Computed values

TiZnIn (space group P63/mmc)
functional: PBEsol+SOC
density of states within about 0.2 eV of the Fermi energy: 0.557 states/eV per atom

cubic Ru2WZn (space group Fm-3m, No. 225)
functional: DFT-r2SCAN
density of states within about 0.2 eV of the Fermi energy: 0.119 states/eV per atom
GH: 128.6 GPa
Hill Young's modulus EH: 334.6 GPa
elastic stiffness c11: 425.1 GPa
elastic stiffness c12: 208.6 GPa
elastic stiffness c44: 144.2 GPa

orthorhombic CoHf2Zr (space group Cmc21, No. 36), uniaxially strained by -2.4% along [100]
functional: DFT-HSE06
density of states within about 0.2 eV of the Fermi energy: 0.735 states/eV per atom
E_strain: 6.375 meV atom⁻¹
uniaxial stress (+ tensile, − compressive): -4.568 GPa

tetragonal C2CaFe2 (space group I4/mmm, No. 139)
functional: DFT-PBEsol
density of states within about 0.2 eV of the Fermi energy: 0.547 states/eV per atom

tetragonal CuNb3Ru4 (space group I4/mmm, No. 139)
functional: DFT-HSE06
density of states within about 0.2 eV of the Fermi energy: 0.182 states/eV per atom

CaZnGe (space group P-62m), (10-10) surface, 11.9 Å film
functional: DFT-HSE06
density of states within about 0.2 eV of the Fermi energy: 0.156 states/eV per atom

MgVN2 (space group R-3m)
functional: DFT-r2SCAN
density of states within about 0.2 eV of the Fermi energy: 0.602 states/eV per atom
mean carrier speed at the Fermi energy: 2.913 10⁵ m/s

tetragonal Ag3In (space group I4/mmm, No. 139)
functional: DFT (LDA)
density of states within about 0.2 eV of the Fermi energy: 0.298 states/eV per atom
mean carrier speed at the Fermi energy: 12.53 10⁵ m/s

Ti3Al2 (space group R-3m)
functional: PBEsol+SOC
density of states within about 0.2 eV of the Fermi energy: 0.852 states/eV per atom
maximum atom-resolved spin moment: 0.496 μ_B
largest magnitude of the atomic orbital moment μL: 0.011 μ_B

MgScCu (space group Cmcm), on the lattice of MgScPt
functional: DFT-PBEsol
density of states within about 0.2 eV of the Fermi energy: 0.696 states/eV per atom
isotropically averaged Drude plasma energy: 4.290 eV
orientationally averaged ρλ figure of merit: 11.81 10⁻¹⁶ Ω m²

monoclinic Au2CrPd6 (space group C2/m, No. 12)
functional: DFT-HSE06
remark: not the ground state
density of states within about 0.2 eV of the Fermi energy: 0.403 states/eV per atom
spin polarization P close to the Fermi level: 26.28 %
maximum atom-resolved spin moment: 3.667 μ_B

cubic Fe2Pt (space group Fm-3m, No. 225)
functional: DFT-r2SCAN
density of states within about 0.2 eV of the Fermi energy: 0.755 states/eV per atom
mean carrier speed at the Fermi energy: 3.419 10⁵ m/s
spin polarization P close to the Fermi level: -68.90 %
maximum atom-resolved spin moment: 3.390 μ_B

tetragonal Co2NiRh (space group P4mm, No. 99), (110) surface, d_slab = 5.4 Å
functional: rMS-RPBEl
density of states within about 0.2 eV of the Fermi energy: 1.031 states/eV per atom
spin polarization P close to the Fermi level: -56.56 %
maximum atom-resolved spin moment: 2.068 μ_B

orthorhombic PbSc (space group Pnma, No. 62)
functional: LDA (VWN)
density of states within about 0.2 eV of the Fermi energy: 0.693 states/eV per atom

NiAs-type CuSn
functional: TPSS
density of states within about 0.2 eV of the Fermi energy: 0.330 states/eV per atom
mean carrier speed at the Fermi energy: 11.72 10⁵ m/s

orthorhombic AlAuTa2 (space group Cmm2, No. 35), lattice parameters set to Ta2AuZn values
functional: rSCAN
density of states within about 0.2 eV of the Fermi energy: 0.465 states/eV per atom
mean carrier speed at the Fermi energy: 4.303 10⁵ m/s

trigonal Se2Te2TiW (space group P3m1, No. 156)
functional: DFT-PBEsol
density of states within about 0.2 eV of the Fermi energy: 0.358 states/eV per atom

orthorhombic Pd2W (space group Immm, No. 71)
functional: DFT-PBEsol
density of states within about 0.2 eV of the Fermi energy: 0.572 states/eV per atom
mean carrier speed at the Fermi energy: 4.978 10⁵ m/s
GH: 122.3 GPa
Hill Young's modulus EH: 318.9 GPa
Poisson's ratio (Voigt–Reuss–Hill average): 0.304
longitudinal acoustic velocity (polycrystalline average): 5.373 km s⁻¹

Mn3Fe (space group I4/mmm)
functional: DFT-r2SCAN
remark: doubtful
density of states within about 0.2 eV of the Fermi energy: 0.726 states/eV per atom
spin polarization P close to the Fermi level: -15.42 %
maximum atom-resolved spin moment: 2.467 μ_B

PtCu2Al (space group P4/mmm)
functional: DFT-HSE06
density of states within about 0.2 eV of the Fermi energy: 0.281 states/eV per atom
mean carrier speed at the Fermi energy: 8.956 10⁵ m/s

monoclinic Ag2CuSn (space group P2/m, No. 10), lattice parameters set to Ag2CuAl values
functional: DFT-PBEsol
density of states within about 0.2 eV of the Fermi energy: 0.277 states/eV per atom
mean carrier speed at the Fermi energy: 10.39 10⁵ m/s
isotropically averaged Drude plasma energy: 8.063 eV
orientationally averaged ρλ figure of merit: 9.040 10⁻¹⁶ Ω m²

trigonal SeTeZr (space group P-3m1, No. 164)
functional: OFR2
density of states within about 0.2 eV of the Fermi energy: 0.167 states/eV per atom

Mo2VS3Se3 (space group Cm)
functional: vdW-DF-cx
density of states within about 0.2 eV of the Fermi energy: 0.414 states/eV per atom

monoclinic AuInNi4 (space group C2/m, No. 12), P = 5 GPa
functional: DFT-PBEsol
density of states within about 0.2 eV of the Fermi energy: 1.168 states/eV per atom

monoclinic C2Sc2V (space group C2/c, No. 15)
functional: r²SCAN+SOC
density of states within about 0.2 eV of the Fermi energy: 0.473 states/eV per atom

tetragonal HfZn2Zr3 (space group P4mm, No. 99), lattice parameters set to HfZr3Au2 values
functional: DFT-r2SCAN
density of states within about 0.2 eV of the Fermi energy: 0.833 states/eV per atom
isotropically averaged Drude plasma energy: 3.764 eV
ab-plane unscreened plasma frequency: 4.104 eV
intraband plasma frequency ωp (E ∥ c): 2.971 eV
orientationally averaged ρλ figure of merit: 13.92 10⁻¹⁶ Ω m²
basal-plane ρλ: 11.70 10⁻¹⁶ Ω m²

orthorhombic Co2MoSi3Ti3 (space group Amm2, No. 38), (001) biaxial strain, ε∥ = +2%, ε⊥ = 0
functional: HSEsol+SOC
density of states within about 0.2 eV of the Fermi energy: 0.387 states/eV per atom

NbMo4 (space group I4/m), (100) surface, 3.5 Å film
functional: SCAN+rVV10
density of states within about 0.2 eV of the Fermi energy: 0.981 states/eV per atom

hcp elemental lead (space group P63/mmc, No. 194)
functional: DFT-r2SCAN
density of states within about 0.2 eV of the Fermi energy: 0.529 states/eV per atom
mean carrier speed at the Fermi energy: 12.09 10⁵ m/s

YPd5Al2 (space group I4/mmm), at 20 GPa
functional: WC
density of states within about 0.2 eV of the Fermi energy: 0.235 states/eV per atom

cubic AuZn2Zr (space group Fm-3m, No. 225)
functional: optB88-vdW
density of states within about 0.2 eV of the Fermi energy: 0.508 states/eV per atom
mean carrier speed at the Fermi energy: 4.411 10⁵ m/s

rhombohedral Hf3Ru4Zn (space group R-3m, No. 166)
functional: r²SCAN+D3(BJ)-ATM
density of states within about 0.2 eV of the Fermi energy: 0.467 states/eV per atom